At the r2SCAN level, LaCm3O4Cl4 (Amm2, No. 38) shows an electron DOS mass mde of 1.6 m_e, a NC (300 K) of 5.1e+19 per cm³, a separation between the lowest conduction band and the next one of the same spin of 0.14 eV, a mh of 8.8 m_e, a DOS effective mass m*_DOS (holes) of 8.2 m_e and an effective density of states in the valence band at 300 K of 5.9e+20 per cm³.
According to r2SCAN+rVV10, Ca3P2 (P-3m1, No. 164) has an electron DOS mass mde of 1.3 m_e, a NC (300 K) of 3.5e+19 per cm³, an energy separation to the next conduction band of 1.20 eV, a mh of 0.71 m_e, a DOS effective mass m*_DOS (holes) of 1.0 m_e and an effective density of states in the valence band at 300 K of 2.7e+19 per cm³.
At the r2SCAN+rVV10 level, Sr5Al2Sb6 (Pnma, No. 62) shows an electron DOS mass mde of 3.6 m_e, a NC (300 K) of 1.7e+20 per cm³, an energy separation to the next conduction band of 0.00 eV, a mh of 0.50 m_e, a DOS effective mass m*_DOS (holes) of 0.51 m_e and an effective density of states in the valence band at 300 K of 9.2e+18 per cm³.
According to r2SCAN+U, ZnNi2O4 (Cm) has an electron DOS mass mde of 1.0 m_e, a NC (300 K) of 2.6e+19 per cm³, a separation between the lowest conduction band and the next one of the same spin of 0.21 eV, an opposite-spin CB edge relative to the overall CB minimum of 0.40 eV, a mh of 3.2 m_e and a DOS effective mass m*_DOS (holes) of 2.6 m_e.